Computed values

With r2SCAN, we obtain for a substitutionally disordered alloy of Ti3Al0.5In0.5C (Pm-3m) an average Ti–Al bond length of 2.94 Å and an average Ti–In bond length of 3.00 Å.
With r2SCAN, we obtain for a substitutionally disordered alloy of La2Sn1.8Zr0.2O7 (Fd-3m) an average Sn–O bond length of 2.08 Å and an average Zr–O bond length of 2.11 Å.